{"formula": "YCu2Al", "sg": "R-3m", "xc": "SCAN", "DOS within ~0.2 eV of EF [states/eV per atom]": 0.464, "Fermi velocity averaged over the Fermi surface [10⁵ m/s]": 6.167}